DFT results

| compound | symmetry | method | result |
|---|---|---|---|
| Sb2O5 | C2/c | r2SCANh | unit cell volume (28 atoms) 318.9 Å³ |
| NdBO3 | Pnma | DFT (r2SCAN) | volume of the unit cell (Z = 4) 234.8 Å³ |
| ZnSnO3 | R-3c | hybrid DFT (HSE06) | unit-cell volume (hexagonal axes, 30 atoms) 343.4 Å³ |
| CaIrIn | Pnma | r2SCAN+rVV10 | cell volume V (12 atoms) 258.3 Å³ |
| ThOHCl | R-3m | rVV10 | unit-cell volume (hexagonal axes) 409.2 Å³; number of atoms in the cell 24; volume per atom 17.05 Å³ |
| GeSi7C2 | Cm | DFT-PBEsol | unit-cell volume 320.6 Å³; number of formula units Z 2 |
| MoSi | P4/nmm | DFT (LDA) | unit cell volume (Z = 2) 54.25 Å³ |
| RuGe4 | P3_121 | r2SCAN+rVV10 | volume of the conventional unit cell (Z = 3) 258.2 Å³ |